DFT results

With PBEsol, we obtain for Zr2Ta2FeCo [P4212] a conventional cell volume (12 atoms) of 195.0 Å³ and a volume per atom of 16.25 Å³. With SevenNet-0 (machine-learned potential), we obtain for MgHg4S2Se3 [Imm2] a conventional cell volume (20 atoms) of 571.7 Å³. With PBEsol, we obtain for Ba2AuAs [Fm-3m] a conventional cell volume (Z = 4) of 481.5 Å³. With SevenNet-l3i5 (machine-learned potential), we obtain for Li2Au3H6 [C2/m] a conventional cell volume (Z = 2) of 276.6 Å³. Calculations on Zn5S3Se2 [C2] with PET-OMat-S (machine-learned potential) yield a conventional cell volume (20 atoms) of 430.1 Å³. Calculations on PtAl7 [Fmmm] with EAM (force field) yield a conventional cell volume of 505.5 Å³ and a number of formula units Z of 4. Calculations on PdPt2Cl6 [P-1] with r2SCAN+rVV10 yield a conventional cell volume (Z = 2) of 408.6 Å³. Calculations on Sr5S4Se [C2/m] with r²SCAN yield a conventional cell volume of 564.5 Å³ and a number of formula units Z of 2.